First-principles data

- Sr$_2$GaSn$_3$ in Pmm2, No. 25: DFT-r2SCAN Ga 4s PDOS per atom integrated over occupied states 1.3, occupied Ga 4s band centre relative to E$_F$ -6.66 eV, Ga 4p PDOS per atom integrated over occupied states 2.5, occupied Ga 4p band centre relative to E$_F$ -2.78 eV, Sn 5s PDOS per atom integrated over occupied states 1.5, occupied Sn 5s band centre relative to E$_F$ -7.42 eV
- MgAu$_6$Zn$_2$ in P$\bar{3}$m1, No. 164: DFT-r2SCAN (remark: elastically unstable) C$_{11}$ 172 GPa, C$_{12}$ 115 GPa, C$_{13}$ 102 GPa, C$_{33}$ 178 GPa, C$_{44}$ 13.1 GPa, C$_{14}$ -23.7 GPa
- Ra$_3$Sc$_2$UO$_9$ in P$\bar{3}$m1, No. 164: DFT-r2SCAN n-type DOS effective mass 26 m_0, CB effective density of states at 300 K 3.2e+21 per cm³, energy separation to the next conduction band 0.76 eV, hole effective mass 1.7 m_0, m$_h$* (DOS) 5.5 m_0, N$_v$ at 300 K 3.2e+20 per cm³
- Pb$_2$VOF$_6$ in C2/c, No. 15: r²SCAN+U magnetization 0.079 T
- Sr$_6$ScAl(BO$_3$)$_6$ in R$\bar{3}$, No. 148, p-type conduction: HSE06 with spin–orbit coupling (remark: The holes are so heavy that they may hop rather than move in bands, which the calculation assumes) absolute Seebeck coefficient S(T = 600 K) at doping level N = 1e+18 cm⁻³ 844 μV K⁻¹, absolute Seebeck coefficient S(T = 600 K) at doping level N = 1e+19 cm⁻³ 645 μV K⁻¹, absolute Seebeck coefficient S(T = 600 K) at doping level N = 1e+20 cm⁻³ 447 μV K⁻¹, absolute Seebeck coefficient S(T = 600 K) at doping level N = 1e+21 cm⁻³ 248 μV K⁻¹
- Bi3AsTe3S3 in R3m: r²SCAN+rVV10 m$_e$* in the ab plane 0.23 m_0, effective mass of electrons along the crystallographic c axis 0.56 m_0
- BaGeB$_2$Se$_6$ in P1, No. 1: DFT-r2SCAN shortest B–Se bond length 2.05 Å, shortest Ge–Se bond length 2.35 Å, shortest Ba–Se bond length 3.44 Å
- ScMgIn in P6$_3$/mmc, No. 194: DFT-r2SCAN modulus of the magnesium nuclear quadrupole coupling e²Qq/h 0.233 MHz, frequency of the uppermost Mg NQR line 0.070 MHz, main component V$_{zz}$ of the EFG tensor at In -3.41 ×10²¹ V/m², η of the EFG at In 0.00, modulus of the indium nuclear quadrupole coupling e²Qq/h 63.6 MHz, frequency of the uppermost In NQR line 10.6 MHz
- Tl$_4$CdI$_6$ in P4/mnc, No. 128: r²SCAN+rVV10 ω$_{max}$ 161 1/cm, ω$_{LO}$,max at Γ 160 1/cm, average phonon frequency ⟨ω⟩ 58 1/cm, Θ$_D$ from the first moment of the phonon DOS 112 K, maximum phonon gap 43 1/cm, zero-point energy (ZPE) 10.8 meV/atom
- La3NPb in Pm-3m: r²SCAN+rVV10 volumetric mass density 7.96 g/cm^3, formation energy ΔE$_{cp}$ relative to the most competing phases -40 meV/atom, E$_{coh}$ per atom 5.25 eV/atom, density of states at the Fermi level 0.63 per eV per atom
- IrSb in P63/mmc, neutral Ir vacancy, Ir-rich: DFT-r2SCAN E$_{form}$ -0.2 eV
- La$_2$AgZn$_4$Ge$_3$ in P$\bar{4}$m2, No. 115, neutral zinc antisite on the lanthanum site, 30-atom cell, chemical potentials of the pure elements: vdW-DF2 (remark: doubtful: it includes the strain energy of another functional's geometry) E$_{form}$ 2.5 eV
- CdZnTe$_2$ in P$\bar{4}$m2, No. 115: HSE06 with spin–orbit coupling undoped electrical conductivity over relaxation time at 900 K 0.00027 ×10¹⁸ per Ω m s
- NbGaGe in Cmcm, No. 63: DFT-r2SCAN C$_{11}$ 271 GPa, C$_{12}$ 73.8 GPa, C$_{13}$ 131 GPa, C$_{22}$ 217 GPa, C$_{23}$ 77.2 GPa, C$_{33}$ 279 GPa
- C$_{14}$H$_8$Cl$_4$K$_2$O$_5$ in C2/c, No. 15: r²SCAN+rVV10 electron effective mass 4.40 m_0
- potassium hexafluorouranate(IV) in P$\bar{6}$2m, No. 189: r²SCAN+U max. atomic-sphere spin moment m$_s$ 1.70 Bohr magnetons
- Mg$_3$Al$_2$N$_4$ in C2/c, No. 15, mobile electrons: r²SCAN with spin–orbit coupling (S²σ/τ)_max at T = 300 K 2.2 ×10¹⁰ W/(m K² s), (S²σ/τ)_max at T = 600 K 6.1 ×10¹⁰ W/(m K² s), (S²σ/τ)_max at T = 900 K 11 ×10¹⁰ W/(m K² s)
- α-Ti in P63/mmc: DFT-r2SCAN temperature coefficient of resistivity at 300 K 0.36 % per K, resistivity ρ at T = 77 K 7.3 μΩ cm, 8 nm wire resistivity at 300 K along the best of three axes 59 μΩ cm, electronic mean free path λ at T = 300 K weighted by contribution to the current 2.8 nm, Drude scattering time τ at 300 K 6.8 fs, electronic thermal conductivity κ$_e$ at 300 K estimated using the Wiedemann-Franz law 16 W m-1 K-1
- V$_2$MoCo$_9$ in P$\bar{3}$m1, No. 164: optB86b-vdW electronic DOS in a window of about ±0.4 eV centered on the Fermi energy 0.965 states/eV per atom
- La$_2$Sc$_2$Bi$_2$P in I4/mmm, No. 139: r²SCAN+rVV10 formation enthalpy -1.2 eV/atom
- cubic perovskite strontium nickelate: r²SCAN+U Ni 3d PDOS per atom integrated over occupied states 8.0, occupied Ni 3d band centre relative to E$_F$ -3.68 eV, O 2p PDOS per atom integrated over occupied states 5.0, occupied O 2p band centre relative to E$_F$ -2.30 eV
- Ir$_8$Ni in I4/mmm, No. 139, (110) in-plane biaxial strain of +2%: GFN1-xTB (tight binding) volume 15 Å³ per atom
- IrNiGeSi in Pmn2$_1$, No. 31: HSE03+SOC electronic DOS in a window of about ±0.2 eV centered on the Fermi energy 0.129 states/eV per atom
- Tl$_3$TaS$_4$ in I$\bar{4}$3m, No. 217, mobile electrons: HSE06 with spin–orbit coupling peak thermoelectric power factor per relaxation time at 300 K for a thermopower magnitude of 100 μV/K or more 4.1 ×10¹⁰ W/(m K² s), peak thermoelectric power factor per relaxation time at 600 K for a thermopower magnitude of 100 μV/K or more 17 ×10¹⁰ W/(m K² s)